Simulation summary

When SrLa2MgN (P4/mmm) is calculated with r²SCAN+rVV10, the bare Drude plasma energy is 3.07 eV, the unscreened plasma energy (minimum over polarisation directions) is 3.01 eV, the lowest plasmon energy ħω_pl is 10.39 eV, the plasmonic quality factor −ε1/ε2 at 633 nm is 0.06, the solar absorptance αs (opaque) is 48 % and the daylight transmission at 10 nm thickness is 37 %.
We ran r2SCAN on ErPd2Ge (No. 62) and found that its bare Drude plasma energy is 2.43 eV, its unscreened plasma energy (minimum over polarisation directions) is 2.05 eV, its lowest plasmon energy ħω_pl is 13.76 eV, its solar absorptance αs (opaque) is 46 %, its daylight transmission at 10 nm thickness is 23 % and its hyperbolic bandwidth is 0.00 eV.